DFT results

r²SCAN run on Co2PdZn2 (space group I4/mmm) finished: states at Fermi level = 0.486 per eV per atom